Simulation summary

formula & symmetry & functional & result \\
\hline
C₃SiTaTi & #21 & PET-OMAD-S (machine-learned potential) & volume of the unit cell 298.0 Å³; number of formula units Z 4 \\
Sr2Ni3P4 & P-4m2 & DFT-LDA & conventional cell volume 142.7 Å³; number of formula units Z 1 \\
CuBr & Fddd & rev-vdW-DF2 & cell volume V (32 atoms) 704.6 Å³; volume per atom 22.02 Å³ \\
BP₂TaW₂ & #38 & DFT (PBE) & unit cell volume (24 atoms) 325.0 Å³ \\
Rh2O3(II)-type indium sesquioxide & - & DFT (PBEsol) & cell volume (20 atoms) 247.6 Å³ \\
La2NI2Cl & C2/m & r2SCAN+rVV10 & unit-cell volume (24 atoms) 726.0 Å³ \\
Ir₅Mn₃ & #65 & DFT (r2SCAN) & unit cell volume 220.5 Å³; number of formula units Z 2; volume per atom 13.78 Å³ \\
CGe₆Sn & #156 & DFT (PBEsol) & conventional cell volume (Z = 1) 168.9 Å³ \\